Simulation summary

Compound  Symmetry  Theory  Result
PdGeS3  #12  r2SCAN+rVV10 and r2SCAN  electron–LO-phonon coupling constant αe 0.231; electron polaron stabilization energy 9.3 meV; polaron-renormalized electron effective mass 0.51 m_e; dimensionless Fröhlich hole–phonon coupling constant 0.313; hole-polaron binding energy Eb 13 meV; polaron-renormalized hole effective mass 1.0 m_e
gallium orthotantalate  #12  r²SCAN  electron–LO-phonon coupling constant αe 3.88; electron polaron stabilization energy 327 meV; average energy of the polar longitudinal-optic modes 81 meV
Ga4SnSb2Se  #121  r2SCAN+rVV10 and r2SCAN  electron–LO-phonon coupling constant αe 0.039; electron polaron stabilization energy 0.94 meV; polaron-renormalized electron effective mass 0.030 m_e; dimensionless Fröhlich hole–phonon coupling constant 0.099; hole-polaron binding energy Eb 2.4 meV; average energy of the polar longitudinal-optic modes 24 meV
Bi3(TeO6)(BO3)  #173  r²SCAN  electron–LO-phonon coupling constant αe 2.19; electron polaron stabilization energy 118 meV; polaron-renormalized electron effective mass 0.89 m_e; dimensionless Fröhlich hole–phonon coupling constant 2.92; hole-polaron binding energy Eb 160 meV; polaron-renormalized hole effective mass 2.0 m_e
Ca2BiO2(AsO4)  #36  r²SCAN  electron–LO-phonon coupling constant αe 3.30; electron polaron stabilization energy 186 meV; dimensionless Fröhlich hole–phonon coupling constant 9.29; average energy of the polar longitudinal-optic modes 54 meV
LaScMoO6  P312  r²SCAN  electron–LO-phonon coupling constant αe 4.78; electron polaron stabilization energy 338 meV; average energy of the polar longitudinal-optic modes 65 meV
HgAu2F8  P4/mcc  r²SCAN  electron–LO-phonon coupling constant αe 4.12; electron polaron stabilization energy 129 meV; polaron-renormalized electron effective mass 3.9 m_e; average energy of the polar longitudinal-optic modes 29 meV
karrooite (magnesium dititanate)  -  r²SCAN  electron–LO-phonon coupling constant αe 3.51; electron polaron stabilization energy 324 meV; dimensionless Fröhlich hole–phonon coupling constant 2.80; hole-polaron binding energy Eb 261 meV; average energy of the polar longitudinal-optic modes 88 meV
AgB3O5  #33  r²SCAN  electron–LO-phonon coupling constant αe 2.73; electron polaron stabilization energy 183 meV; polaron-renormalized electron effective mass 1.6 m_e; dimensionless Fröhlich hole–phonon coupling constant 11.5; average energy of the polar longitudinal-optic modes 64 meV
Ag2CuAsO4  P1  r²SCAN  electron–LO-phonon coupling constant αe 1.87; electron polaron stabilization energy 59 meV; dimensionless Fröhlich hole–phonon coupling constant 2.96; hole-polaron binding energy Eb 97 meV; polaron-renormalized hole effective mass 6.0 m_e; average energy of the polar longitudinal-optic modes 32 meV
Hf2N2S  #164  r²SCAN  electron–LO-phonon coupling constant αe 0.866; electron polaron stabilization energy 52 meV; polaron-renormalized electron effective mass 0.52 m_e; dimensionless Fröhlich hole–phonon coupling constant 0.869; hole-polaron binding energy Eb 52 meV; polaron-renormalized hole effective mass 0.53 m_e
Ca6TiO8  #225  r²SCAN  electron–LO-phonon coupling constant αe 4.18; electron polaron stabilization energy 318 meV; polaron-renormalized electron effective mass 6.1 m_e; dimensionless Fröhlich hole–phonon coupling constant 4.55; hole-polaron binding energy Eb 349 meV; polaron-renormalized hole effective mass 9.7 m_e
BaLa2O4  #63  r²SCAN  electron–LO-phonon coupling constant αe 2.94; electron polaron stabilization energy 169 meV; polaron-renormalized electron effective mass 1.4 m_e; dimensionless Fröhlich hole–phonon coupling constant 5.45; hole-polaron binding energy Eb 338 meV; average energy of the polar longitudinal-optic modes 55 meV
germanium(II) oxide  #19  r²SCAN  electron–LO-phonon coupling constant αe 0.979; electron polaron stabilization energy 66 meV; polaron-renormalized electron effective mass 0.68 m_e; dimensionless Fröhlich hole–phonon coupling constant 1.16; hole-polaron binding energy Eb 78 meV; polaron-renormalized hole effective mass 1.0 m_e
BaAg2SiSeS3  #1  r²SCAN  electron–LO-phonon coupling constant αe 1.23; electron polaron stabilization energy 26 meV; polaron-renormalized electron effective mass 0.34 m_e; dimensionless Fröhlich hole–phonon coupling constant 1.56; hole-polaron binding energy Eb 34 meV; polaron-renormalized hole effective mass 0.59 m_e
zinc-blende silver(I) iodide  -  r2SCAN+rVV10 and r2SCAN  electron–LO-phonon coupling constant αe 0.731; electron polaron stabilization energy 11 meV; polaron-renormalized electron effective mass 0.22 m_e; dimensionless Fröhlich hole–phonon coupling constant 1.45; hole-polaron binding energy Eb 22 meV; polaron-renormalized hole effective mass 1.1 m_e